With r2SCAN+rVV10, we obtain for CuPS₃ in R3̄ an average Bader charge of Cu of 0.74 e, an average Bader charge of P of 1.32 e and an average Bader charge of S of -0.69 e.
Calculations on Sc2Fe in I4/mmm with r2SCAN meta-GGA yield an average Bader charge of Sc of 1.21 e and an average Bader charge of Fe of -2.42 e.
With r2SCAN meta-GGA, we obtain for K3NaBe2H8 in P-3m1 an average Bader charge of K of 0.82 e, an average Bader charge of Na of 0.83 e, an average Bader charge of Be of 1.62 e and an average Bader charge of H of -0.82 e.
With r2SCAN meta-GGA, we obtain for the Cr-Ni compound CrNi₇ in P4/mmm an average Bader charge of Cr of 0.85 e and an average Bader charge of Ni of -0.12 e.